formula	symmetry	method	remark	result
trigonal Pb5ZnSTe5	P3m1, no. 156	r²SCAN	-	conventional cell volume 488.1 Å³; number of formula units Z 1; volume per atom 40.68 Å³
GeSn6C	R3m	GFN1-xTB (tight binding)	-	conventional cell volume (hexagonal axes, 24 atoms) 675.4 Å³; volume per atom 28.14 Å³
Sn2S3	C2/m	optB86b-vdW	-	conventional cell volume (10 atoms) 231.3 Å³
monoclinic MgCd2O3	Cm, no. 8	r²SCAN	-	conventional cell volume 176.9 Å³; number of formula units Z 2
ScAgHfS4	Imma	PET-OMAD-S (machine-learned potential)	-	conventional cell volume (Z = 4) 591.0 Å³
trigonal InAl5P2As4	P3m1, no. 156	GFN1-xTB (tight binding)	-	conventional cell volume (12 atoms) 268.1 Å³
tetragonal Bi2LuAlO6	P4/mmm, no. 123	CHGNet 0.3.0 (machine-learned potential)	-	conventional cell volume 131.0 Å³; number of formula units Z 1
trigonal Ti3TaIn2C2	P3m1, no. 156	r²SCAN	-	conventional cell volume (Z = 1) 120.7 Å³; volume per atom 15.08 Å³
monoclinic KAu3Sn2	C2/c, no. 15	r²SCAN	-	conventional cell volume (24 atoms) 680.4 Å³
orthorhombic Ti2TaMoS8	Pmm2, no. 25	GFN1-xTB (tight binding)	doubtful: it relaxed to a cell whose proportions differ from the given one's by over 8%	conventional cell volume 203.9 Å³; number of atoms in the cell 12; volume per atom 16.99 Å³
Ag3Ge5As4P2	I-42m	r²SCAN	-	conventional cell volume 1193 Å³; number of formula units Z 4
trigonal ordered In0.5Ga0.5P	P3m1, no. 156	GGA-PBE	-	conventional cell volume (4 atoms) 94.46 Å³; volume per atom 23.62 Å³